When tetragonal Pd₂PtAg₉ in P4/mmm, #123 is calculated with r2SCAN, the density of states at the Fermi energy including spin-orbit interaction is 0.30 per eV per atom.

When electrons in Y4C7 in P21/c is calculated with r²SCAN with spin–orbit coupling (remark: The undoped crystal's own electrons and holes change the coefficient by 10 μV/K or more up to 10¹⁹ per cm³ at 300 K, up to 10¹⁹ at 600 K and up to 10²⁰ at 900 K, and the second set's often at heavier doping and lower temperature too. Those values hang on the gap, and on giving electrons and holes the same relaxation time. r2SCAN usually makes a gap too narrow. HSE06 gives these bands a gap of 0.33 eV), the maximum PF/τ at room temperature is 4.3 ×10¹⁰ W/(m K² s), the maximum PF/τ at 600 K is 14 ×10¹⁰ W/(m K² s) and the maximum PF/τ at 900 K is 26 ×10¹⁰ W/(m K² s).

When orthorhombic YFe₂GaC in Cmcm, #63 is calculated with r2SCAN, the slope of ln(magnetic moment) vs. ln(volume) is 1.25 and the bulk modulus under hydrostatic loading is 126 GPa.

When SrZrGe2O7 in C2 is calculated with r²SCAN+rVV10, the bulk modulus B is 116 GPa.

We ran r²SCAN+U on orthorhombic Fe₄O₃F₅ in Cmcm, #63 (at 300 K) and found that its phonon thermal conductivity is 6.8 W m-1 K-1, its lattice thermal conductivity κ_pure of isotopically pure material is 6.8 W m-1 K-1, its lattice thermal conductivity κ_L for 100 nm grains is 5.4 W m-1 K-1, its phonon thermal diffusivity D_ph is 2.3 mm²/s, its volumetric heat capacity at constant volume is 3.00 MJ/(m³ K) and its heat-capacity-weighted mean anharmonic linewidth relative to frequency (%) is 2.3.

We ran r2SCAN on tetragonal YbBi₂O₄Br in P4/mmm, #123 (at 300 K) and found that its κ-weighted median phonon group velocity for transport along the most conductive direction is 1.9 km/s and its median lifetime of heat-carrying phonons along the direction of highest thermal conductivity is 14 ps.

We ran HSE06 on Rb3KCl4 in Pm-3m and found that its calculated band gap E_g is 6.37 eV.

We ran r2SCAN on orthorhombic CrCoSi in Pnma, #62 and found that its average Bader volume of Cr is 10.5 Å^3, its average Bader volume of Co is 12.7 Å^3 and its average Bader volume of Si is 12.7 Å^3.